Simulation summary

| Formula | Space group | Method | Result |
|---|---|---|---|
| AcPdBr | P-3m1 | r2SCAN+rVV10 | conventional cell volume (Z = 2) 189.1 Å³ |
| Au4In3Sn2 | P63/mmc | r²SCAN | volume of the conventional unit cell (18 atoms) 414.4 Å³ |